Calculations on Ca5CdSe6 [C2/m] with r2SCAN+rVV10 yield a unit cell volume of 606.7 Å³, a number of formula units Z of 2 and a volume per atom of 25.28 Å³.
With PET-OMat-S (machine-learned potential), we obtain for RbCuTe [P-6m2] a unit cell volume (3 atoms) of 95.21 Å³.
Calculations on BaOs2Ge2 [I4/mmm] with r2SCAN+rVV10 yield a unit cell volume (10 atoms) of 205.5 Å³.
With HSE06, we obtain for PdAg2Sn4 [C2/m] a unit cell volume (14 atoms) of 313.6 Å³ and a volume per atom of 22.40 Å³.
Calculations on PtSeTe [P3m1] with r2SCAN+D3(BJ) yield a unit cell volume of 67.28 Å³ and a number of formula units Z of 1.
With rev-vdW-DF2, we obtain for dimolybdenum nitride [R-3m] a unit cell volume (hexagonal axes, 9 atoms) of 107.5 Å³ and a volume per atom of 11.95 Å³.
With r2SCAN+rVV10, we obtain for K4YU3S8 [R-3m] a unit cell volume (hexagonal axes) of 1271 Å³, a number of atoms in the cell of 48 and a volume per atom of 26.48 Å³.
With r²SCAN, we obtain for TiPt6Al [P4/mmm] a unit cell volume of 119.0 Å³ and a number of atoms in the cell of 8.
Calculations on Ca2Si5N8 [Cc] with r²SCAN yield a unit cell volume (60 atoms) of 720.6 Å³ and a volume per atom of 12.01 Å³.
With r²SCAN, we obtain for LiBe4AlN4 [P-3m1] a unit cell volume (Z = 1) of 72.60 Å³.
With GFN1-xTB (tight binding), we obtain for MoNbS4 [Pmma] a unit cell volume of 203.2 Å³, a number of formula units Z of 2 and a volume per atom of 16.94 Å³.
With r2SCAN+rVV10, we obtain for Cs2As3 [Fmmm] a unit cell volume of 1554 Å³ and a number of atoms in the cell of 40.
Calculations on ZrTiV2Si2 [P4mm] with PET-MAD-S 1.6 (machine-learned potential) yield a unit cell volume of 92.58 Å³, a number of formula units Z of 1 and a volume per atom of 15.43 Å³.
With PBEsol, we obtain for Ni2CuIn [F-43m] a unit cell volume of 205.6 Å³ and a number of formula units Z of 4.
With r²SCAN, we obtain for BaSrAu2 [P4/mmm] a unit cell volume of 118.6 Å³ and a number of formula units Z of 1.
Calculations on YHgIn [P6_3mc] with r²SCAN yield a unit cell volume (Z = 2) of 148.9 Å³.
With r²SCAN, we obtain for Tl2AgCuS2 [Pccm] a unit cell volume (Z = 2) of 271.8 Å³.
With PET-OMat-S (machine-learned potential), we obtain for Cu6FeGeS8 [F-43m] a unit cell volume (Z = 4) of 1149 Å³.
With r2SCAN+rVV10, we obtain for Tl2In4GeSe8 [P4] a unit cell volume of 412.3 Å³, a number of atoms in the cell of 15 and a volume per atom of 27.49 Å³.
With PET-OMat-S (machine-learned potential), we obtain for orthorhombic osmium diboride [Pmmn] a unit cell volume of 55.76 Å³ and a number of formula units Z of 2.
With r2SCAN+rVV10, we obtain for ScAsSe2S [P2_1/m] a unit cell volume of 235.8 Å³ and a number of atoms in the cell of 10.
With r²SCAN, we obtain for Cs4CdO3 [C2/c] a unit cell volume (Z = 4) of 905.9 Å³.
With PBEsol, we obtain for IrSbTe [P2_13] a unit cell volume (12 atoms) of 262.4 Å³.
With r2SCAN+rVV10, we obtain for K5SnSb3 [P2_1/c] a unit cell volume (Z = 4) of 1354 Å³ and a volume per atom of 37.61 Å³.
Calculations on Mg2PbGeP4 [I-4] with r²SCAN yield a unit cell volume of 386.6 Å³, a number of atoms in the cell of 16 and a volume per atom of 24.16 Å³.
With r²SCAN, we obtain for ZrSnO4 [I-4m2] a unit cell volume (Z = 2) of 168.9 Å³.
Calculations on MgCdF4 [Cmmm] with PBE yield a unit cell volume of 163.9 Å³, a number of atoms in the cell of 12 and a volume per atom of 13.66 Å³.
Calculations on RbTlSe3 [Cmc2_1] with r2SCAN+rVV10 yield a unit cell volume (Z = 4) of 619.2 Å³.
With PET-OMAD-S (machine-learned potential), we obtain for KLi6AsO6 [R-3m] a unit cell volume (hexagonal axes, Z = 3) of 391.5 Å³.
With PET-OMat-S (machine-learned potential), we obtain for A-type yttrium oxide a unit cell volume of 68.74 Å³ and a number of formula units Z of 1.
With PBEsol, we obtain for GdSc2ZnN [P4/mmm] a unit cell volume (Z = 1) of 90.90 Å³.
With PBE+D3(BJ), we obtain for SnZrGe2S8 [Pmm2] a unit cell volume (12 atoms) of 256.1 Å³ and a volume per atom of 21.34 Å³.